Calculated properties

With r2SCAN + SOC, we obtain for hexagonal cuprous phosphide (remark: The undoped crystal's own electrons and holes change the coefficient by 10 μV/K or more up to 10²¹ per cm³ at 300 K, up to 10²¹ at 600 K and up to 10²¹ at 900 K, and the second set's often at heavier doping and lower temperature too. Those values hang on the overlap, and on giving electrons and holes the same relaxation time. r2SCAN can close a real gap) an undoped thermopower at 300 K with ∇T along a of 47 μV K⁻¹, an undoped thermopower at 600 K with ∇T along a of 60 μV K⁻¹, an undoped thermopower at 900 K with ∇T along a of 57 μV K⁻¹, an intrinsic Seebeck coefficient along the c axis at 300 K of 12 μV K⁻¹, an intrinsic Seebeck coefficient along the c axis at 600 K of 5 μV K⁻¹ and an intrinsic Seebeck coefficient along the c axis at 900 K of -16 μV K⁻¹.
With rVV10, we obtain for C8H6O4S2W (P-1) a hole effective mass (harmonic mean over directions) of 3.577 m_e.
With PET-MAD-S 1.6 (machine-learned potential), we obtain for intermetallic Rh2PtCu3 (Amm2, no. 38) ([100], [010] shear strain component = +2.25%) a min. optical phonon freq. at Γ (imag. as negative) of 112.4 cm⁻¹.
Calculations on the point defect Sr_Ag in La3AgSiSe7 (P6_3, no. 173) with r2SCAN with HSE06 band edges yield a (+/0) thermodynamic transition level above the valence band edge of 2.31 eV and a (+/0) thermodynamic transition level below the conduction band edge of 0.05 eV.
With r²SCAN, we obtain for LaYO3 (Ibca) a percent expansion of the a axis for 1% volume expansion of 0.36, a relative change in lattice constant b (%) for a volume expansion of 1% of 0.33 and a per cent change in c-axis length for a unit-cell volume change of 1 per cent of 0.31.
With r2SCAN+rVV10, we obtain for a cubic NbC (100)/hexagonal Pm (0001) junction a work of separation per unit area of 2.67 J/m2, a shortest distance across the interface of 2.53 Å and a contact potential difference of 0.36 eV.
With r²SCAN, we obtain for LaAu4Ga2Al (R-3m) a Drude plasma frequency of 4.97 eV, a vF,rms of 7.40 ×10⁵ m/s, a resistivity–mean free path product (ρλ) of 15.9 ×10⁻¹⁶ Ω m², a minimum plasma energy ħω_p of 3.61 eV, a plasma frequency along the direction where it is highest of 5.53 eV and an electrical resistivity times electron mean free path (ρ·λ) for transport along the best axis of 13.6 ×10⁻¹⁶ Ω m².
Calculations on the rubidium gallium bromide RbGa3Br8 (C2/m, no. 12) with r2SCAN+rVV10 yield an electron effective mass me* along the b direction of 0.69 m_e, an effective mass of electrons at an angle of 13° to [101] of 1.8 m_e and an effective mass of electrons at an angle of 14° to [10−1] of 11 m_e.
With r²SCAN, we obtain for BaB5O7F3 (Cmc2_1, no. 36) an αe of 2.79, a stabilisation energy of the electron polaron of 204 meV, an electron-polaron mass m_pol of 1.1 m_e, a dimensionless Fröhlich hole–phonon coupling constant of 9.08 and a mean energy of the longitudinal polar phonons of 70 meV.
With HSE06, we obtain for Zn2Sn2AsP3 (C2, no. 5) a calculated smallest direct band-gap energy Eg,dir of 1.40 eV, a calculated energy gap including spin-orbit interaction of 1.36 eV and a calculated lowest direct energy gap with spin–orbit effects of 1.36 eV.
With r²SCAN, we obtain for lanthanum zirconate pyrochlore a magnetization M of 0.0 μ_B/atom.
With r2SCAN+rVV10, we obtain for Fd-3m C(100) on F-43m GaAs(100) a work of separation per unit area of 2.93 J/m2 and a shortest distance across the interface of 2.01 Å.